Calculated properties

Q: What does r2SCAN with HSE06 band edges give for a native oxygen interstitial (O$_\text{i}$) in Bi$_{2}$PdZrO$_{6}$ [#5] (remark: further charges may be stable)?
A: The transition level above valence band (-1/-2) is 0.67 eV and the transition level below conduction band (-1/-2) is 1.95 eV.

Task: estimate the DFT-HSE06 result for a lead vacancy (V$_\text{Pb}$) in PbSnTe$_{2}$ [#166].
Answer: transition level above valence band (0/-1) 0.00 eV, transition level below conduction band (0/-1) 0.66 eV, transition level above valence band (-1/-2) 0.00 eV and transition level below conduction band (-1/-2) 0.66 eV

Task: estimate the DD-RSH-CAM result for silicon on the magnesium site (Si$_\text{Mg}$) in MgSiP$_{2}$ [#33] (remark: further charges may be stable).
Answer: transition level above valence band (+2/+1) 1.39 eV, transition level below conduction band (+2/+1) 1.33 eV, transition level above valence band (+1/0) 1.67 eV and transition level below conduction band (+1/0) 1.05 eV

Task: estimate the DFT-HSE06 result for a native oxygen interstitial (O$_\text{i}$) in X1-Y$_{2}$SiO$_{5}$.
Answer: transition level above valence band (+2/+1) 0.57 eV, transition level below conduction band (+2/+1) 5.95 eV, transition level above valence band (+1/0) 0.90 eV, transition level below conduction band (+1/0) 5.62 eV, transition level above valence band (0/-2) 2.97 eV and transition level below conduction band (0/-2) 3.55 eV

Q: What does r2SCAN with HSE06 band edges give for Zr on Y's site in YCuSe2 [C2/m]?
A: The transition level above valence band (+1/0) is 1.28 eV and the transition level below conduction band (+1/0) is 0.69 eV.

Task: estimate the r2SCAN with HSE06 band edges result for sulfur at the fluorine position (S$_\text{F}$) in PbFCl-type SrClF.
Answer: transition level above valence band (0/-1) 3.27 eV and transition level below conduction band (0/-1) 4.10 eV

Q: What does DFT-HSE06 give for aluminum at the germanium position (Al$_\text{Ge}$) in Mg$_{2}$Ge$_{3}$O$_{8}$ [#12] (site 2a at 0 0 0) (remark: further charges may be stable)?
A: The transition level above valence band (0/-1) is 0.90 eV and the transition level below conduction band (0/-1) is 4.41 eV.

Task: estimate the r2SCAN with HSE06 band edges result for antimony at the germanium position (Sb$_\text{Ge}$) in Mg$_{2}$GeS$_{4}$ [#62].
Answer: transition level above valence band (+1/0) 2.05 eV, transition level below conduction band (+1/0) 1.45 eV, transition level above valence band (0/-1) 2.37 eV and transition level below conduction band (0/-1) 1.13 eV

Q: What does r2SCAN with HSE06 band edges give for manganese at the germanium position (Mn$_\text{Ge}$) in CdGeN$_{2}$ [#122]?
A: The transition level above valence band (+2/+1) is 0.48 eV, the transition level below conduction band (+2/+1) is 1.54 eV, the transition level above valence band (+1/0) is 1.94 eV and the transition level below conduction band (+1/0) is 0.08 eV.

Task: estimate the r2SCAN with HSE06 band edges result for manganese at the rhodium position (Mn$_\text{Rh}$) in Rh$_{2}$O$_{3}$(II) (remark: further charges may be stable).
Answer: transition level above valence band (0/-1) 1.81 eV and transition level below conduction band (0/-1) 0.73 eV

Q: What does DFT-HSE06 give for a carbon–oxygen defect pair (C$_\text{Si}$–O$_\text{i}$) in low quartz (SiO$_{2}$) (remark: C_Si–O_i(-2) is lower with its parts further apart)?
A: The transition level above valence band (0/-2) is 4.81 eV and the transition level below conduction band (0/-2) is 2.97 eV.

Task: estimate the DD-RSH-CAM result for vanadium at the tungsten position in Sr$_{3}$WO$_{6}$ [#148] (site 3a at 0 0 0) (remark: further charges may be stable).
Answer: transition level above valence band (+1/-1) 2.77 eV, transition level below conduction band (+1/-1) 3.59 eV, transition level above valence band (-1/-2) 3.70 eV and transition level below conduction band (-1/-2) 2.66 eV

Task: estimate the r2SCAN with HSE06 band edges result for cerium at the calcium position (Ce$_\text{Ca}$) in CaAlO(BO$_{3}$) [#37] (remark: further charges may be stable).
Answer: transition level above valence band (+2/+1) 2.04 eV, transition level below conduction band (+2/+1) 4.55 eV, transition level above valence band (+1/0) 5.91 eV and transition level below conduction band (+1/0) 0.67 eV

Q: What does DD-RSH-CAM give for a native tellurium interstitial (Te$_\text{i}$) in Mg$_{3}$TeSe$_{2}$ [#9]?
A: The transition level above valence band (+2/0) is 1.43 eV, the transition level below conduction band (+2/0) is 2.61 eV, the transition level above valence band (0/-2) is 3.37 eV and the transition level below conduction band (0/-2) is 0.67 eV.

Q: What does r2SCAN with HSE06 band edges give for a phosphorus vacancy (V$_\text{P}$) in ZnSiAsP [#24]?
A: The transition level above valence band (+1/0) is 0.71 eV, the transition level below conduction band (+1/0) is 1.10 eV, the transition level above valence band (0/-1) is 1.06 eV and the transition level below conduction band (0/-1) is 0.75 eV.

Task: estimate the r2SCAN with HSE06 band edges result for chlorine at an interstitial site (Cl$_\text{i}$) in 4H-SiC.
Answer: transition level above valence band (+1/0) 2.75 eV and transition level below conduction band (+1/0) 0.39 eV